Formula, Symmetry, Theory, Remark, Result
V3NbO8, Cm, r²SCAN, -, volume of the unit cell (24 atoms) 289.9 Å³
ZnCs2Si, Cmcm, AM05, -, volume of the unit cell (Z = 4) 596.2 Å³
NaGeSbTe3, P3m1, r²SCAN+rVV10, -, volume of the unit cell 177.7 Å³; number of atoms in the cell 6; volume per atom 29.61 Å³
Mg5LaBaSi3, Imm2, MACE-MPA-0 (machine-learned potential), -, volume of the unit cell 967.9 Å³; number of formula units Z 4; volume per atom 24.20 Å³
CdTa2O6, P21/c, PBE, -, volume of the unit cell 232.0 Å³; number of formula units Z 2
Tl3GeTe3, R-3, r²SCAN, -, "volume of the unit cell (hexagonal axes, Z = 6) 1482 Å³; volume per atom 35.28 Å³"
Hf2CAs, P6_3/mmc, HISS, -, volume of the unit cell 125.7 Å³; number of formula units Z 2
CuInS, R-3m, MACE-MPA-0 (machine-learned potential), -, "volume of the unit cell (hexagonal axes, 36 atoms) 915.6 Å³"
Hg2CuTi-type GaCoTi2, -, r²SCAN, doubtful, volume of the unit cell 226.1 Å³; number of atoms in the cell 16
BiCa2F, P2_1/c, r²SCAN+D3(BJ)-ATM, -, volume of the unit cell (16 atoms) 414.8 Å³
Hf2TaB6, P6/mmm, r²SCAN, -, volume of the unit cell 86.26 Å³; number of formula units Z 1; volume per atom 9.585 Å³
SrNiO3, P6322, r²SCAN+U, -, volume of the unit cell 137.3 Å³; number of atoms in the cell 10
SiGe, Cm, MACE-MPA-0 (machine-learned potential), -, volume of the unit cell 347.6 Å³; number of formula units Z 8; volume per atom 21.72 Å³
Mn9Cd3CN2, P-3m1, PBEsol, -, volume of the unit cell (15 atoms) 171.0 Å³
NiRh8, I4/mmm, r²SCAN+rVV10, -, volume of the unit cell 239.1 Å³; number of formula units Z 2
BaCd2PAs, P4mm, r²SCAN, -, volume of the unit cell (Z = 1) 150.4 Å³
InCoTiHf, P4mm, SevenNet-l3i5 (machine-learned potential), -, volume of the unit cell 70.51 Å³; number of atoms in the cell 4
Ti4Sc9N14, P-1, r²SCAN, -, volume of the unit cell 299.7 Å³; number of atoms in the cell 27
AlAgPtRh, F-43m, TM, -, volume of the unit cell 239.0 Å³; number of atoms in the cell 16; volume per atom 14.94 Å³
MoSiC2, P3m1, MACE-MPA-0 (machine-learned potential), -, volume of the unit cell 92.22 Å³; number of atoms in the cell 8
Ag2CdGeSe2Te2, Fmm2, r²SCAN, -, volume of the unit cell (Z = 4) 936.9 Å³
MnFePd, P3m1, PBE, not the ground state, volume of the unit cell (3 atoms) 42.41 Å³
NiCoPt, P3m1, HSE06, -, volume of the unit cell (Z = 2) 79.45 Å³
ZrSn3O8, Pmmm, r²SCAN, -, volume of the unit cell 147.7 Å³; number of formula units Z 1